compound  expt.  method  formation energy [eV per atom]
orthorhombic palladium disulfide  formation enthalpy = -18.7 kcal/mol (298 K)  MS2  -0.26